Simulation summary

Within HSE, trigonal intermetallic SrMgAg₂In₂ (P3̄m1) is found to have a volume of the unit cell (Z = 1) of 151.5 Å³.
tetragonal tungsten silicide (W₃Si₄) (I4/mmm) was studied in r²SCAN, where its volume of the unit cell (Z = 2) equals 192.4 Å³.
monoclinic scandium iron silicide (Sc₂FeSi₂) (C2/m) was studied in r²SCAN, where its cell volume (20 atoms) equals 329.2 Å³.
Sr2CoSbO6 (P-1) was studied in r²SCAN+U, where its unit-cell volume equals 123.8 Å³ and its number of formula units Z equals 1.
tetragonal AuLaOS (P4/nmm) was studied in r²SCANh, where its unit cell volume equals 149.0 Å³ and its number of formula units Z equals 2.
cubic Cs₄I₃Br (Im3̄m) was studied in GGA-PBE, where its conventional cell volume (16 atoms) equals 733.7 Å³.
Within PET-OMat-S (machine-learned potential), Hf3SnO8 (P-4m2) is found to have a volume of the unit cell (Z = 1) of 137.5 Å³ and a volume per atom of 11.46 Å³.
triclinic C₃₁H₃₄Co₃O₆P₃ (P1) was studied in r²SCAN+rVV10, where its unit cell volume (77 atoms) equals 797.7 Å³ and its volume per atom equals 10.36 Å³.
Within r²SCAN+rVV10, Li2B (R3m) is found to have a unit cell volume (hexagonal axes) of 260.8 Å³ and a number of formula units Z of 6.
CsCl (R-3m) was studied in GGA-PBE, where its cell volume V (hexagonal axes, 6 atoms) equals 224.3 Å³.
Within SevenNet-0 (machine-learned potential), tetragonal intermetallic Y₅Ag (P4/mmm) is found to have a unit cell volume of 180.0 Å³ and a number of formula units Z of 1.
tetragonal zirconium titanium arsenide (ZrTiAs) (I4/mmm) was studied in r²SCAN, where its cell volume V (Z = 4) equals 212.4 Å³.
Within PET-OMat-S (machine-learned potential), orthorhombic magnesium tin nitride (MgSnN₂) (Pna2₁) is found to have a conventional cell volume of 229.4 Å³ and a number of formula units Z of 4.
Within GGA-PBE, rhombohedral NiHfB₂O₆ (R3̄) is found to have a unit cell volume (hexagonal axes, 30 atoms) of 297.3 Å³.
orthorhombic calcium gallium oxide (Ca₂Ga₂O₅) (Ima2) was studied in r²SCAN, where its cell volume V equals 434.7 Å³ and its number of atoms in the cell equals 36.
Within r²SCAN, orthorhombic intermetallic LaGd₂Au₂ (Pbam) is found to have a cell volume V of 270.5 Å³ and a number of formula units Z of 2.
triclinic KC₂N₃ (P1) was studied in r²SCAN, where its volume of the unit cell equals 241.0 Å³ and its number of atoms in the cell equals 18.
orthorhombic intermetallic NiRu₅ (Amm2) was studied in r²SCAN, where its unit cell volume (Z = 2) equals 156.7 Å³.
triclinic Cd₃Zn₃B₂P₂O₁₄ (P1) was studied in r²SCAN, where its volume of the unit cell equals 289.1 Å³ and its number of atoms in the cell equals 24.
zircon-type LuPO4 (I41/amd) was studied in r²SCAN+D4, where its unit cell volume (24 atoms) equals 273.1 Å³.
Within r²SCAN, orthorhombic Ti₄CN₂ (Cmcm) is found to have a unit cell volume (28 atoms) of 296.2 Å³ and a volume per atom of 10.58 Å³.
Within r²SCAN, monoclinic CuBTeSe (Cc) is found to have a volume of the unit cell of 307.3 Å³ and a number of atoms in the cell of 16.
trigonal indium scandium aluminum nitride (InSc₃Al₂N₆) (P3m1) was studied in DFT-LDA, where its unit cell volume equals 154.8 Å³ and its number of formula units Z equals 1.
Within r²SCAN, orthorhombic intermetallic Y₁₂Co₅Ga (Immm) is found to have a volume of the unit cell (Z = 2) of 880.6 Å³.